r2SCAN+rVV10 predicts that PaK$_{2}$Se$_{3}$ in C2/m (T/K = 600) has a phonon frequency at 50% of cumulative κ$_{lat}$ (grain size 100 nm) of 40 cm^-1 and a phonon frequency at 90% of cumulative κ$_{lat}$ (grain size 100 nm) of 96 cm^-1.
DFT (r2SCAN) predicts that NaGeTaO5 in C2/c (at 300 K) has a phonon frequency at 50% of cumulative κ$_{lat}$ (grain size 100 nm) of 78 cm^-1 and a phonon frequency at 90% of cumulative κ$_{lat}$ (grain size 100 nm) of 509 cm^-1.